DFT results

Crystal; Space group; System; Functional; Result
P2 Sc1 V2 Zr1; I4mm; -; PBEsol+DMFT; electronic heat capacity coefficient 6.822 mJ/(mol K²)
Ge2 Nb1 Sc2 Ta1; P-4m2; -; PBEsol+DMFT; electronic heat capacity coefficient 19.026 mJ/(mol K²)
Ga3 In1 Zn1; I4mm; -; r2SCAN meta-GGA; "energy above the ground-state hull 50 meV per atom; crystal binding energy relative to isolated atoms 2.43 eV atom⁻¹; DOS(EF) 0.31 per eV per atom; bare Sommerfeld coefficient 3.70 mJ/(mol K²); mass density 6.65 g cm⁻³"
Ca2LaIn; P4/mmm; -; r2SCAN meta-GGA; "energy above the ground-state hull 100 meV per atom; crystal binding energy relative to isolated atoms 2.95 eV atom⁻¹; DOS(EF) 0.41 per eV per atom; bare Sommerfeld coefficient 3.84 mJ/(mol K²); mass density 4.17 g cm⁻³"
Co3 Zn1 Zr8; C222; -; r2SCAN meta-GGA; "energy above the ground-state hull 66 meV per atom; crystal binding energy relative to isolated atoms 5.24 eV atom⁻¹; DOS(EF) 1.11 per eV per atom; bare Sommerfeld coefficient 31.3 mJ/(mol K²); mass density 7.14 g cm⁻³"
As1 Ba6 Cl3 Se2; C2/m; -; r²SCAN+rVV10; "energy above the ground-state hull 4 meV per atom; crystal binding energy relative to isolated atoms 4.38 eV atom⁻¹; DOS(EF) 0.32 per eV per atom; bare Sommerfeld coefficient 9.1 mJ/(mol K²); mass density 4.72 g cm⁻³"
Cu1 Ni5 P1; P4/mmm; using the Pt5CuP cell parameters; PBEsol+DMFT; electronic heat capacity coefficient 34.538 mJ/(mol K²)
hexagonal Li3P; P63/mmc; -; PET-OMAD-S (machine-learned potential); S_298.15 78.92 J/(mol K)